Crystal & Symmetry & Theory & Remark & Result \\
\hline
NbSiSb & P4/nmm, No. 129 & r2SCAN+SOC & The undoped crystal's own electrons and holes change the coefficient by 10 μV/K or more up to 10²¹ per cm³ at 300 K, up to 10²¹ at 600 K and up to 10²¹ at 900 K, and the second set's often at heavier doping and lower temperature too. Those values, of which some even have their sign reversed, hang on the overlap, and on giving electrons and holes the same relaxation time. HSE06 gives these bands no gap & intrinsic carrier density at 300 K 7.5e+20 cm^-3; intrinsic carrier density at 600 K 8.1e+20 cm^-3; intrinsic carrier density at 900 K 9e+20 cm^-3 \\
Cu3VSe2S2 & Cmm2 & HSE06+SOC & - & intrinsic carrier density at 900 K 5.6e+15 cm^-3 \\
AgHg2BSe4 & I-4 & HSE06+SOC & - & intrinsic carrier density at 300 K 1.8e+13 cm^-3; intrinsic carrier density at 600 K 2.6e+16 cm^-3; intrinsic carrier density at 900 K 4.6e+17 cm^-3 \\
Cd$_{3}$Se$_{2}$S & Cc, No. 9 & HSE06+SOC & - & intrinsic carrier density at 900 K 1.2e+15 cm^-3 \\
Zr2InC MAX phase & P63/mmc & HSE06+SOC & - & intrinsic carrier density at 300 K 8.1e+21 cm^-3; intrinsic carrier density at 600 K 8.1e+21 cm^-3; intrinsic carrier density at 900 K 8.2e+21 cm^-3 \\
Bi2Ge3Se6 & R3m & HSE06+SOC & - & intrinsic carrier density at 300 K 2.5e+20 cm^-3; intrinsic carrier density at 600 K 3.1e+20 cm^-3; intrinsic carrier density at 900 K 3.8e+20 cm^-3 \\
Cd2SnGeAs4 & I-4 & r2SCAN+SOC & The undoped crystal's own electrons and holes change the coefficient by 10 μV/K or more up to 10¹⁸ per cm³ at 300 K, up to 10¹⁹ at 600 K and up to 10²⁰ at 900 K, and the second set's often at heavier doping and lower temperature too. Those values, of which some even have their sign reversed, hang on the gap, and on giving electrons and holes the same relaxation time. r2SCAN usually makes a gap too narrow. HSE06 gives these bands a gap of 0.39 eV & intrinsic carrier density at 300 K 1.7e+17 cm^-3; intrinsic carrier density at 600 K 1.1e+18 cm^-3; intrinsic carrier density at 900 K 3.4e+18 cm^-3 \\
PtSi3As2 & P1 & HSE06+SOC & - & intrinsic carrier density at 600 K 2.1e+16 cm^-3; intrinsic carrier density at 900 K 6.4e+17 cm^-3 \\
ordered Mg$_{0.125}$Zn$_{0.875}$O & P3m1, No. 156 & r2SCAN+SOC & - & intrinsic carrier density at 900 K 5.9e+15 cm^-3 \\
HfTi$_{2}$Pd$_{4}$As$_{4}$ & Pm, No. 6 & r2SCAN+SOC & The undoped crystal's own electrons and holes change the coefficient by 10 μV/K or more up to 10²⁰ per cm³ at 300 K, up to 10²¹ at 600 K and up to 10²¹ at 900 K, and the second set's often at heavier doping and lower temperature too. Those values, of which some even have their sign reversed, hang on the overlap, and on giving electrons and holes the same relaxation time. r2SCAN can close a real gap. HSE06 gives these bands no gap & intrinsic carrier density at 300 K 2.1e+20 cm^-3; intrinsic carrier density at 600 K 3.6e+20 cm^-3; intrinsic carrier density at 900 K 5.8e+20 cm^-3 \\
RuIn3 & P42/mnm & HSE06+SOC & - & intrinsic carrier density at 300 K 6.4e+14 cm^-3; intrinsic carrier density at 600 K 5.9e+17 cm^-3; intrinsic carrier density at 900 K 8.7e+18 cm^-3 \\
CdZnTeSe & I2$_{1}$2$_{1}$2$_{1}$, No. 24 & r2SCAN+SOC & The undoped crystal's own electrons and holes change the coefficient by 10 μV/K or more up to 10¹⁸ per cm³ at 900 K, and the second set's often at heavier doping and lower temperature too. Those values hang on the gap, and on giving electrons and holes the same relaxation time. r2SCAN usually makes a gap too narrow. HSE06 gives these bands a gap of 1.41 eV & intrinsic carrier density at 600 K 6.7e+14 cm^-3; intrinsic carrier density at 900 K 3.7e+16 cm^-3 \\